Simulation summary

PBEsol+D3(BJ) predicts that Zn4S2SeTe (Pm) has an atomic volume of 21.3 Å3/atom.
r²SCAN predicts that orthorhombic CaPtSn2 (Cmcm) has a N(EF) of 0.29 per eV per atom.